Task: estimate the revPBE+D3 result for double perovskite barium magnesium tungstate.
Answer: calculated least direct gap 3.00 eV

Task: estimate the HSE06 hybrid DFT result for Ba2ZrF8 (barium zirconium fluoride) [Pnma].
Answer: calculated least direct gap 8.47 eV and calculated band gap with spin-orbit coupling 8.45 eV

Task: estimate the HSE06 hybrid DFT result for C8H5F3O2 [P2_1/c].
Answer: calculated least direct gap 4.53 eV and calculated band gap with spin-orbit coupling 4.46 eV

Q: What does r2SCAN meta-GGA give for Sr2MgUS5 (strontium magnesium uranium sulfide) [Cmc2_1]?
A: The calculated least direct gap is 0.65 eV.

Q: What does HSE06 hybrid DFT give for SrP3 [C2/m]?
A: The calculated least direct gap is 0.92 eV.

Q: What does HSE06 hybrid DFT give for Cu6MoO8 [Pm-3]?
A: The calculated least direct gap is 2.77 eV.

Task: estimate the HSE06 hybrid DFT result for GdAt2Br [C2/m].
Answer: calculated least direct gap 3.16 eV and calculated band gap with spin-orbit coupling 2.49 eV

Q: What does HSE06 hybrid DFT give for Ac3FeGa2O9 (actinium iron gallium oxide) [P-3m1]?
A: The calculated least direct gap is 3.51 eV and the calculated band gap with spin-orbit coupling is 3.46 eV.

Task: estimate the HSE06 hybrid DFT result for Na6CrCl8 [I4/mmm].
Answer: calculated least direct gap 3.23 eV

Task: estimate the HSE06 hybrid DFT result for Be6GeO8 [P-42m].
Answer: calculated least direct gap 6.87 eV and calculated band gap with spin-orbit coupling 6.87 eV

Q: What does HSE06 hybrid DFT give for YMn2S4 [P-1]?
A: The calculated least direct gap is 1.20 eV.

Task: estimate the HSE06 hybrid DFT result for CdNi4O8 (cadmium nickel oxide) [R-3m].
Answer: calculated least direct gap 1.39 eV

Q: What does r2SCAN meta-GGA give for SrMnSn [P4/nmm]?
A: The calculated least direct gap is 0.13 eV and the calculated band gap with spin-orbit coupling is 0.07 eV.

Task: estimate the HSE06 hybrid DFT result for (OF2)(PF5) [P-1].
Answer: calculated least direct gap 6.26 eV

Task: estimate the HSE06 hybrid DFT result for MnThU3N8 (manganese thorium uranium nitride) [I4mm].
Answer: calculated least direct gap 0.90 eV

Task: estimate the HSE06 hybrid DFT result for BiScSe3 (bismuth scandium selenide) [Pnma].
Answer: calculated least direct gap 1.78 eV and calculated band gap with spin-orbit coupling 1.29 eV